{"compound": "Sn2SeS3", "space_group": "Pm, No. 6", "method": "r2SCAN+rVV10", "unit cell volume (6 atoms) [Å³]": 143.5}